Compound	Space group	Method	Result
LaMoN3	P21/m	HSE06 hybrid DFT	unit cell volume (10 atoms) 166.9 Å³
SrAgF5	C2/c	r2SCAN meta-GGA	unit cell volume 488.6 Å³; number of atoms in the cell 28
TaMoRuRh5	Amm2, no. 38	HSE06 hybrid DFT	unit cell volume (Z = 2) 223.6 Å³
RbInTe2	I-42d	r2SCAN meta-GGA	unit cell volume 675.0 Å³; number of atoms in the cell 16
Sc4Ga4Ti8TaNb3Sb4O48	Cm, no. 8	r2SCAN meta-GGA	unit cell volume (144 atoms) 1588 Å³; volume per atom 11.03 Å³
Cs3Lu2Sc7Te12	C2/m	r2SCAN+rVV10	unit cell volume (Z = 2) 1481 Å³
Nb2TiVO8	Cmmm, no. 65	HSE06 hybrid DFT	unit cell volume (Z = 2) 263.2 Å³
Cu2O	Pn-3m, no. 224	DFT (PBEsol)	unit cell volume (Z = 2) 75.44 Å³
KSn	Cmcm	PET-OMat-S (machine-learned potential)	unit cell volume (Z = 4) 337.5 Å³; volume per atom 42.19 Å³
EuB2O2F4	C2, no. 5	r2SCAN meta-GGA	unit cell volume 204.5 Å³; number of formula units Z 2; volume per atom 11.36 Å³
NbRhPb	F-43m	PET-OMat-S (machine-learned potential)	unit cell volume 249.2 Å³; number of atoms in the cell 12
MgHgGe2P4	I-4, no. 82	r2SCAN+rVV10	unit cell volume 351.4 Å³; number of formula units Z 2; volume per atom 21.96 Å³
ZrNb2N	P4/nmm, no. 129	PET-OMAD-S (machine-learned potential)	unit cell volume (8 atoms) 119.7 Å³; volume per atom 14.96 Å³
NbSe3S8	C2, no. 5	rVV10	unit cell volume (Z = 2) 549.4 Å³
Zr4NiCu	I422, no. 97	HSE06 hybrid DFT	unit cell volume (Z = 2) 224.2 Å³
Zr2B2N	R-3m, no. 166	r2SCAN meta-GGA	unit cell volume (hexagonal axes) 165.4 Å³; number of atoms in the cell 15